Simulation summary

r2SCAN+rVV10 predicts that PaRbCl14 (space group P1) has a shortest Cl–Cl bond length of 2.06 Å, a shortest Pa–Cl distance of 2.54 Å and a shortest Rb–Cl distance of 3.39 Å.
r2SCAN meta-GGA predicts that AlZn3Y3 (space group C2/m) has a shortest Zn–Al distance of 2.53 Å, a shortest Zn–Zn bond length of 2.57 Å and a shortest Y–Zn distance of 3.03 Å.
r2SCAN meta-GGA predicts that NaCsSi2O5 (space group Pna21) has a shortest Si–O distance of 1.57 Å, a shortest Na–O distance of 2.24 Å and a shortest Cs–O distance of 3.02 Å.
r2SCAN+rVV10 predicts that gallium(III) iodide (GaI3) (space group P21/c) has a shortest Ga–I distance of 2.49 Å.
r2SCAN meta-GGA gives CdTl3K3F8 (space group R-3m) a shortest Cd–F distance of 2.25 Å, a shortest K–F distance of 2.63 Å and a shortest Tl–F distance of 2.76 Å.
r2SCAN meta-GGA predicts that CaSiF6·2H2O (space group P21/c) has a shortest H–O distance of 0.97 Å, a shortest Si–F distance of 1.68 Å and a shortest Ca–F distance of 2.31 Å.
r2SCAN meta-GGA predicts that RhSc2Na2O6 (space group C2/m) has a shortest Rh–O distance of 2.02 Å, a shortest Sc–O distance of 2.09 Å and a shortest Na–O distance of 2.38 Å.
r2SCAN meta-GGA gives PdCr2V3 (space group P4/mmm) a shortest V–Cr distance of 2.52 Å and a shortest V–Pd distance of 2.69 Å.
r2SCAN+rVV10 predicts that GaScCs2S4 (space group Fddd) has a shortest Ga–S distance of 2.30 Å, a shortest Sc–S distance of 2.42 Å and a shortest Cs–S distance of 3.62 Å.
r2SCAN+rVV10 gives GaCdSbSe (space group R3m) a shortest Ga–Se distance of 2.46 Å, a shortest Ga–Sb distance of 2.63 Å and a shortest Cd–Se distance of 2.68 Å.
r2SCAN meta-GGA predicts that Be(OH)2 (space group P212121) has a shortest O–H distance of 0.97 Å and a shortest Be–O distance of 1.62 Å.
r2SCAN meta-GGA predicts that InZn2Pd4Ca (space group R-3m) has a shortest Pd–In distance of 2.65 Å, a shortest Pd–Zn distance of 2.72 Å and a shortest Ca–Pd distance of 2.82 Å.